Simulation summary

| formula | space group | theory | result |
|---|---|---|---|
| C2H5Cd2N5O8S2 | P-1 | r2SCAN+rVV10 | hole effective mass m_h* at 10° from [010] 1.8 mₑ; m_h* (15° from a*) 5.8 mₑ |
| BaTm2O4 | Pnma | r2SCAN | hole eff. mass (c direction) 2.0 mₑ; m*_h,b 2.2 mₑ; hole effective mass along the a axis 5.9 mₑ |
| LiHgUCl6 | P312 | r2SCAN+rVV10 | m_h (∥ ab) 10 mₑ; hole eff. mass (c direction) 9.9 mₑ |
| BaAg2SiSeS3 | P1 | r2SCAN | hole eff. mass (22° from ab-plane normal) 0.38 mₑ; effective mass of holes at an angle of 25° to [1−10] 0.42 mₑ; effective mass of holes at an angle of 16° to [11−1] 0.66 mₑ |
| In2HfO5 | Pnma | r2SCAN | hole effective mass along the a axis 2.2 mₑ; m*_h,b 4.9 mₑ; hole eff. mass (c direction) 18 mₑ |
| ZnTeO3 | Pnma | r2SCAN | m*_h,b 0.63 mₑ; hole effective mass along the a axis 2.5 mₑ; hole eff. mass (c direction) 2.6 mₑ |
| LiCrS2 | P-3m1 | r2SCAN | m_h (∥ ab) 3.1 mₑ; hole eff. mass (c direction) 6.5 mₑ |
| Li7AsN4 | P42/nmc | r2SCAN | m_h (∥ ab) 1.3 mₑ; hole eff. mass (c direction) 5.0 mₑ |
| CsTlHgS2 | P2/c | r2SCAN+rVV10 | m_h* (15° from a*) 1.4 mₑ; m*_h,b 3.0 mₑ; hole eff. mass (15° from c) 3.5 mₑ |
| CaCuSF | P4/nmm | r2SCAN | m_h (∥ ab) 1.0 mₑ |
| Rb3FeS3 | Cmce | r2SCAN+rVV10 | m*_h,b 4.5 mₑ; hole eff. mass (c direction) 14 mₑ; hole effective mass along the a axis 41 mₑ |
| CdIn2NpCl8 | P2/m | r2SCAN+rVV10 | hole eff. mass (2° from ab-plane normal) 1.0 mₑ; m*_h,b 3.5 mₑ; hole effective mass at 2° from the a axis 8.7 mₑ |
| SmB3O6 | C2/c | r2SCAN | m_h* (2° from a*) 1.2 mₑ; hole eff. mass (2° from c) 3.6 mₑ; m*_h,b 5.8 mₑ |
| C7H12ClO6P | P-1 | r2SCAN+rVV10 | effective mass of holes at an angle of 28° to [11−1] 11 mₑ; effective mass of holes at an angle of 13° to [1−1−1] 33 mₑ |
| Tl3Ca2NpSe6 | C2/m | r2SCAN+rVV10 | hole eff. mass (6° from ab-plane normal) 0.37 mₑ; hole effective mass at 6° from the a axis 0.89 mₑ; m*_h,b 1.2 mₑ |
| Li4TiO4 | Cmcm | r2SCAN | hole eff. mass (c direction) 2.2 mₑ; hole effective mass along the a axis 6.0 mₑ; m*_h,b 11 mₑ |
| ordered Na0.5Li0.5GeF3 | C2/c | r2SCAN | hole effective mass at 9° from the a axis 2.1 mₑ; m*_h,b 6.1 mₑ; hole eff. mass (9° from ab-plane normal) 6.5 mₑ |
| C14H12N4O3S | P2_1 | r2SCAN+rVV10 | m_h* (5° from a*) 3.3 mₑ; hole eff. mass (5° from c) 8.6 mₑ; m*_h,b 20 mₑ |
| Y2SiO4S | Pbcm | r2SCAN | m*_h,b 0.31 mₑ; hole eff. mass (c direction) 6.5 mₑ |
| NaZn(BH4)3 | P2_1/c | r2SCAN | effective mass of holes at an angle of 10° to [10−1] 2.5 mₑ; m*_h,b 6.4 mₑ; effective mass of holes at an angle of 21° to [101] 11 mₑ |
| NaBa2AcSe4 | P2/m | r2SCAN+rVV10 | effective mass of holes at an angle of 2° to [101] 0.84 mₑ; m*_h,b 1.3 mₑ; m_h* along [10−1] 4.2 mₑ |
| Rb2Li14Hf3O14 | Immm | r2SCAN | hole effective mass along the a axis 1.2 mₑ; m*_h,b 8.0 mₑ; hole eff. mass (c direction) 17 mₑ |
| Ba13Sn8Si6P22 | I-42m | r2SCAN+rVV10 | m_h (∥ ab) 1.8 mₑ; hole eff. mass (c direction) 9.0 mₑ |
| Rb2KTlCl6 | P2_1/c | r2SCAN+rVV10 | m*_h,b 8.6 mₑ; hole effective mass at 13° from the a axis 9.9 mₑ; hole eff. mass (13° from ab-plane normal) 17 mₑ |
| C8H5F3N2 | P3_2 | r2SCAN+rVV10 | hole eff. mass (c direction) 2.1 mₑ |
| Na2PbPa2O7 | Imm2 | r2SCAN | hole eff. mass (c direction) 0.56 mₑ; hole effective mass along the a axis 4.2 mₑ; m*_h,b 25 mₑ |
| CsNd2CuS4 | Cmcm | r2SCAN+rVV10 | hole effective mass along the a axis 1.2 mₑ; hole eff. mass (c direction) 4.2 mₑ; m*_h,b 11 mₑ |
| CrO3 | P2_1/c | r2SCAN+rVV10 | m_h* along [101] 9.6 mₑ; effective mass of holes at an angle of 15° to [10−1] 16 mₑ; m*_h,b 25 mₑ |
| Ca2YOsO6 | P2_1/c | r2SCAN | m*_h,b 2.2 mₑ; hole effective mass at 3° from the a axis 3.0 mₑ; hole eff. mass (3° from ab-plane normal) 19 mₑ |
| ordered Cs0.5K0.5GaCl4 | R-3 | r2SCAN+rVV10 | m_h (∥ ab) 12 mₑ; hole eff. mass (c direction) 10 mₑ |
| C5H6BiCl4N | Cc | r2SCAN+rVV10 | m*_h,b 1.1 mₑ; hole effective mass along the a axis 1.1 mₑ; effective mass of holes along c* 12 mₑ |
| C24H40O6 | P-1 | r2SCAN+rVV10 | hole effective mass along the a axis 2.8 mₑ |